When rhombohedral La3Pt8Ag [R3m, #160] is calculated with r2SCAN, the plasma frequency is 3.41 eV, the rms Fermi velocity is 3.76 ×10⁵ m/s, the resistivity times mean free path is 17.4 ×10⁻¹⁶ Ω m², the lowest plasma frequency is 3.30 eV, the highest plasma frequency is 3.47 eV and the resistivity times mean free path along best axis is 16.1 ×10⁻¹⁶ Ω m².

When K2CeScSe4 [P2/m] is calculated with r2SCAN+rVV10, the nearest neighbours (Sc–Se) is 2.76 Å, the nearest neighbours (Ce–Se) is 2.95 Å and the nearest neighbours (K–Se) is 3.21 Å.

We ran PET-OMat-S (machine-learned potential) on monoclinic Mo3Ni2 [C2/m, #12] and found that its bulk modulus is 231 GPa.

We ran r2SCAN on tetragonal NdScGe [I4/mmm, #139] and found that its interband ε2 (3 eV) is 11 and its interband ε2 (5 eV) is 10.